DFT results

## CuNi [Pm3̄m]
EAM (force field) results
remark: doubtful: the cell is unstable against strain in DFT
elastic constant C11: 90.05 GPa
elastic constant C12: 122.2 GPa
elastic constant C44: 84.50 GPa

## Co₂Pd₃Mg [P3̄m1]
EAM (force field) results
remark: doubtful: the cell is unstable against strain in DFT
elastic constant C11: 211.9 GPa
elastic constant C12: 126.9 GPa
elastic constant C13: 100.5 GPa
elastic constant C33: 157.6 GPa
elastic constant C44: 14.62 GPa

## MgLa2Li3Al4 [P-4m2]
PET-OMAD-S (machine-learned potential) results
elastic constant C11: 49.20 GPa
elastic constant C12: 51.65 GPa
elastic constant C13: 28.62 GPa
elastic constant C33: 70.32 GPa
elastic constant C44: 31.22 GPa

## Co₂VGe [Fm3̄m]
PET-OMat-S (machine-learned potential) results
elastic constant C11: 194.0 GPa
elastic constant C12: 196.6 GPa
elastic constant C44: 110.1 GPa

## AgCoZr₄ [P4/mmm]
SevenNet-l3i5 (machine-learned potential) results
elastic constant C11: 141.0 GPa
elastic constant C12: 83.51 GPa
elastic constant C13: 93.76 GPa
elastic constant C33: 151.9 GPa
elastic constant C44: -26.87 GPa

## GaSn₃ [Pm3̄m], keeping the Cu₃Ga lattice
MACE-MPA-0 (machine-learned potential) results
elastic constant C11: -48.28 GPa
elastic constant C12: -802.1 GPa
elastic constant C44: -359.8 GPa

## InSnSb [F-43m]
PET-OMat-S (machine-learned potential) results
remark: doubtful: the cell is unstable against strain in DFT
elastic constant C11: 31.08 GPa
elastic constant C12: 37.24 GPa
elastic constant C44: -6.25 GPa

## BaAgZn6 [P4/mmm]
PBEsol results
remark: doubtful: the cell is unstable against strain in DFT
elastic constant C11: 93.89 GPa
elastic constant C12: 23.47 GPa
elastic constant C13: 51.62 GPa
elastic constant C33: 76.25 GPa
elastic constant C44: -34.74 GPa

## NaTl-type InLi
vdW-DF2 results
remark: from a calculation that gave no moduli
elastic constant C11: 16.4 GPa
elastic constant C12: 26.5 GPa
elastic constant C13: 26.5 GPa
elastic constant C33: 16.4 GPa
elastic constant C44: 7.9 GPa
elastic constant C66: 7.9 GPa
expt.: C11 55.89 GPa (single crystal, 293 K, ultrasonic), C12 41.69 GPa (single crystal, 293 K, ultrasonic), C44 26.66 GPa (single crystal, 293 K, ultrasonic)

## NiIrSb [P4/nmm]
PBEsol results
remark: doubtful: the cell is unstable against strain in DFT
elastic constant C11: 245.9 GPa
elastic constant C12: 175.3 GPa
elastic constant C13: 173.9 GPa
elastic constant C33: 299.0 GPa
elastic constant C44: -27.46 GPa

## NiSrS₃ [P6₃/mmc]
PET-OMat-S (machine-learned potential) results
elastic constant C11: 72.67 GPa
elastic constant C12: 46.96 GPa
elastic constant C13: 30.05 GPa
elastic constant C33: 87.33 GPa
elastic constant C44: -20.76 GPa
highest zone-centre vibration of the computed cell: 338.8 cm⁻¹

## W₅B₂₁ [P6₃/m]
optB86b-vdW results
remark: in the model cell's axes, which needn't be the real crystal's
elastic constant C11: 608 GPa
elastic constant C12: 111 GPa
elastic constant C13: 149 GPa
elastic constant C33: 530 GPa
elastic constant C44: 258 GPa
elastic constant C66: 248 GPa

## AgCdTa [P4/nmm]
PET-OMat-S (machine-learned potential) results
remark: doubtful: the cell is unstable against strain in DFT
elastic constant C11: 208.1 GPa
elastic constant C12: 51.73 GPa
elastic constant C13: 86.69 GPa
elastic constant C33: 123.5 GPa
elastic constant C44: 6.89 GPa

## La₂MgY [Fm3̄m]
MACE-MPA-0 (machine-learned potential) results
elastic constant C11: 36.51 GPa
elastic constant C12: 36.65 GPa
elastic constant C44: 33.49 GPa

## cubic Laves phase Cr₂Nb
B3LYP results
remark: from a calculation that gave no moduli
elastic constant C11: 212 GPa
elastic constant C12: 257 GPa
elastic constant C13: 257 GPa
elastic constant C33: 212 GPa
elastic constant C44: 42.2 GPa
elastic constant C66: 42.2 GPa

## inverse spinel Fe₂CoO₄ [Imma]
PBE results
remark: in the model cell's axes, which needn't be the real crystal's
elastic constant C11: 271 GPa
elastic constant C12: 119 GPa
elastic constant C13: 136 GPa
elastic constant C33: 228 GPa
elastic constant C44: 59.0 GPa
elastic constant C66: 46.2 GPa